Calculated properties

When SrGa2O4 (I-42d) is calculated with DD-r2SCANH, the theoretical largest energy gap near the Fermi level is 6.126 eV and the theoretical E_LUMO − E_HOMO is 6.126 eV. Experimentally, SrGa2O4 (phase not stated) has an optical gap of 4.7 eV (optical absorption).